Calculated properties

We ran BEEF-vdW on the magnesium niobium boride MgNb<sub>2</sub>B<sub>6</sub> (P6/mmm) and found that its unit cell volume is 82.96 Å³ and its number of formula units Z is 1. When Cu<sub>2</sub>ZnGeSe<sub>4</sub> (I-4) is calculated with BEEF-vdW, the unit cell volume (16 atoms) is 371.4 Å³.